Calculated properties

Zr2Co3Ge2 (space group No. 160)
functional: r2SCAN meta-GGA
energy above the convex hull: 100 meV/atom
energy of cohesion: 5.24 eV per atom
total density of states (TDOS) at E_F: 0.59 per eV per atom
band value of the electronic specific heat coefficient: 9.73 mJ/(mol K²)
D_calc: 8.02 g/cm³

AgCu2SbSe4 (space group No. 121)
functional: r2SCAN meta-GGA
C_v(50 K): 87.2 J/(mol K)
C_v(100 K): 148.8 J/(mol K)
C_v(200 K): 184.0 J/(mol K)
C_v(298 K): 192.0 J/(mol K)
C_v(600 K): 197.6 J/(mol K)
C_v(1000 K): 199.2 J/(mol K)

Cu3MoN4 (space group No. 31)
functional: PBEsol+DMFT
electronic specific-heat coefficient γ: 14.784 mJ/(mol K²)

UCTe (space group No. 129)
functional: r2SCAN meta-GGA
energy above the convex hull: 227 meV/atom
energy of cohesion: 5.64 eV per atom
total density of states (TDOS) at E_F: 0.03 per eV per atom
band value of the electronic specific heat coefficient: 0.21 mJ/(mol K²)
D_calc: 9.87 g/cm³
SOC-corrected formation energy: -0.587 eV per atom

La3Rh2CdGa2 (space group Amm2)
functional: PBEsol+DMFT
electronic specific-heat coefficient γ: 13.864 mJ/(mol K²)

Pd4As3Se5 (space group No. 146)
functional: r2SCAN meta-GGA
energy above the convex hull: 15 meV/atom
energy of cohesion: 3.49 eV per atom
total density of states (TDOS) at E_F: 0.44 per eV per atom
band value of the electronic specific heat coefficient: 12.4 mJ/(mol K²)
D_calc: 7.40 g/cm³

NiSe (space group No. 166), on the lattice of NiTe
functional: PBEsol+DMFT
electronic specific-heat coefficient γ: 6.266 mJ/(mol K²)

Sc5Sn3 (space group No. 193), element: Sc
functional: a learned potential, harmonic, at constant volume, without any electrons' part, on a structure that the potential relaxed and DFT didn't
harmonic heat capacity at 298 K by a learned potential: 188.0 J/(mol K)

V2Mn3Al (space group No. 65)
functional: PBEsol+DMFT
electronic specific-heat coefficient γ: 48.360 mJ/(mol K²)

Ca2AgIn5 (space group No. 63)
functional: r2SCAN meta-GGA
energy above the convex hull: 94 meV/atom
energy of cohesion: 2.75 eV per atom
total density of states (TDOS) at E_F: 0.36 per eV per atom
band value of the electronic specific heat coefficient: 6.72 mJ/(mol K²)
D_calc: 5.96 g/cm³

Zr2Ni2Bi (space group P4/mbm)
functional: r2SCAN meta-GGA
energy above the convex hull: 53 meV/atom
energy of cohesion: 5.01 eV per atom
total density of states (TDOS) at E_F: 0.40 per eV per atom
band value of the electronic specific heat coefficient: 4.65 mJ/(mol K²)
D_calc: 9.46 g/cm³
SOC-corrected formation energy: -0.393 eV per atom

rock-salt LiBr (space group Fm-3m)
functional: PET-OMAD-S (machine-learned potential)
coefficient of linear expansion at 300 K averaged over the three principal axes: 38.47 ppm/°C
thermodynamic Grüneisen parameter γ_th at 300 K: 1.738
C_p at 300 K: 49.96 J/(mol K)
entropy at 298.15 K: 72.42 J/(mol K)
measured: linear thermal expansion coefficient = 48.9 10⁻⁶/K (NaCl structure, 300 K, dilatometer), Grüneisen parameter = 1.834 (rock salt, 300 K), heat capacity = 48.94 J/(mol K) (298.15 K), standard entropy = 74.3 J/(mol K) (298 K)